HISS gives orthorhombic Pb2Se3S in Fmm2 a cell volume per atom of 26.0 Å3/atom.